- Sr3FeTiO7 (I4mm): r2SCAN+U interband ε2 at 0.5 eV 1.9, interband ε2 at 0.75 eV 1.0, interband ε2 at 1 eV 0.92, interband ε2 at 1.25 eV 0.65, interband ε2 at 1.5 eV 1.4, interband ε2 at 2 eV 1.4
- monoclinic Ba5GaAt5 (C2/m, monoclinic): r2SCAN+rVV10 calculated Eg (with SOC) 0.00 eV
- orthorhombic BeB2C2 (Pmmn, orthorhombic): HSE06 calculated direct gap Eg^dir 1.67 eV
- hP12-WB2 (P63/mmc): r2SCAN + spin-orbit coupling (remark: The undoped crystal's own electrons and holes change the coefficient by 10 μV/K or more up to 10²¹ per cm³ at 300 K, up to 10²¹ at 600 K and up to 10²¹ at 900 K, and the second set's often at heavier doping and lower temperature too. Those values, of which some even have their sign reversed, hang on the overlap, and on giving electrons and holes the same relaxation time. r2SCAN can close a real gap) undoped Seebeck coefficient at 600 K in the density-of-states scattering model -19 μV K⁻¹, undoped Seebeck coefficient at 900 K in the density-of-states scattering model -22 μV K⁻¹
- trigonal cesium manganese tin bromide (CsMn2SnBr8) (P-3, trigonal): r2SCAN+U+rVV10 minimum Mn–Br interatomic distance 2.43 Å, minimum Sn–Br interatomic distance 2.78 Å, minimum Cs–Br interatomic distance 3.92 Å
- monoclinic cesium copper fluoride (CsCu2F5) (P21/c, monoclinic): r2SCAN magnetic moment 0.00 Bohr magnetons per atom
- rhombohedral Bi2GeS4 (R-3m, rhombohedral), conduction-band electrons: HSE06 + spin-orbit coupling Seebeck coefficient α for a doping density of 1e+18/cm³ at 600 K -456 μV K⁻¹, Seebeck coefficient α for a doping density of 1e+19/cm³ at 600 K -267 μV K⁻¹, Seebeck coefficient α for a doping density of 1e+20/cm³ at 600 K -107 μV K⁻¹
- trigonal calcium ytterbium antimonide (Ca2YbSb2) (P-3m1, trigonal): r2SCAN+rVV10 Sb 5p-band center vs. VBM (occupied states) -2.60 eV
- trigonal cesium lithium iron hydride (Cs2LiFeH6) (P-3m1, trigonal): r2SCAN E above hull 0.0 meV atom⁻¹, E_coh 2.44 eV atom⁻¹, ρ 3.48 g cm⁻³
- orthorhombic tantalum niobium nitride (TaNb7N5) (Amm2, orthorhombic), neutral Nb vacancy (site 3 of 4), 26-atom cell, from the pure elements: PBEsol ΔEf 2.37 eV
- La4MgCo (F-43m): r2SCAN (remark: metallic, and in good metals electrons carry most of the heat) Pugh's ratio B/G 3.50, vl 3.04 km s⁻¹, shear wave velocity 1.38 km s⁻¹, average speed of sound 1.56 km s⁻¹, Debye temp. 150 K, minimal lattice thermal conductivity (k_min) 0.34 W/(m·K)
- kyanite-type Al2GeO5, Al vacancy, site 2i at 0.04 0.32 0.3: r2SCAN with HSE06 band edges (remark: further charges may be stable) number of singly occupied orbitals in the -1 charge state 2, number of singly occupied orbitals in the -2 charge state 1, number of singly occupied orbitals in the -3 charge state 0.00
- Ca0.5Ce0.5Rh2 (Fd-3m, cubic), randomly substituted solid solution: r2SCAN enthalpy of formation -0.61 eV atom⁻¹
- BaReOs3Si4 (Pm): r2SCAN magnetic moment 0.00 Bohr magnetons per atom
- half-Heusler NbIrSn, conduction-band electrons: r2SCAN + spin-orbit coupling (remark: The undoped crystal's own electrons and holes change the coefficient by 10 μV/K or more up to 10¹⁸ per cm³ at 900 K, and the second set's often at heavier doping and lower temperature too. Those values hang on the gap, and on giving electrons and holes the same relaxation time. HSE06 gives these bands a gap of 1.24 eV) maximum power factor per unit relaxation time (PF/τ) for Seebeck magnitudes ≥ 100 μV/K at 900 K 41 ×10¹⁰ W/(m K² s)
- α-NaCuPO4: HSE06 calculated bandgap 4.05 eV
- triclinic Sn7Te3S10Cl8 (P1, triclinic), gap: HSE06, wavelength: 193, period: 100, width: 30, height: 150: Meep, on r2SCAN+rVV10 with the gap of HSE06 WGP extinction ratio at 193 nm 35.5 dB, pass-axis transmittance of the wire grid at 193 nm 26 %
- monoclinic MgAl(HPO4)(PO4)·2H2O (P21, monoclinic): HSE06 calculated bandgap 7.20 eV
- monoclinic lithium copper uranium sulfide (Li2CuUS4) (P2/m, monoclinic): r2SCAN magnetic moment 0.12 Bohr magnetons per atom
- Ca3Pt4Al4 (I-43m): r2SCAN minimum Pt–Al interatomic distance 2.43 Å, minimum Ca–Pt interatomic distance 3.15 Å
- orthorhombic lanthanum tin germanide (La6SnGe2) (Immm, orthorhombic): r2SCAN ħω_p 1.48 eV, RMS Fermi velocity 1.92 ×10⁵ m/s, figure of merit ρ0λ 47.4 ×10⁻¹⁶ Ω m², minimum plasma frequency 1.25 eV, largest principal value of ωp 1.71 eV, ρ × λ (best axis) 38.3 ×10⁻¹⁶ Ω m²
- monoclinic C4H16Cl4N2O2Pd (P21/c, monoclinic): r2SCAN+rVV10 nitrogen electric field gradient (Vzz) -2.42 ×10²¹ V/m², asymmetry parameter η of the N EFG tensor 0.75, magnitude of the N quadrupole coupling constant 1.19 MHz, N NQR frequency ν_NQR (highest line) 1.12 MHz, oxygen electric field gradient (Vzz) -14.4 ×10²¹ V/m², asymmetry parameter η of the O EFG tensor 0.80
- orthorhombic TlNbTeO6 (Ima2, orthorhombic): r2SCAN, an upper bound ferroelectric double-well depth 5.2 meV atom⁻¹, energy barrier for polarization reversal 5.2 meV atom⁻¹
- monoclinic Ca-Au-Al compound CaAu2Al3 (C2/m, monoclinic): r2SCAN interband ε2 at 0.5 eV 91, interband ε2 at 0.75 eV 68, interband ε2 at 1 eV 46, interband ε2 at 1.25 eV 27, interband ε2 at 1.5 eV 19, interband ε2 at 2 eV 14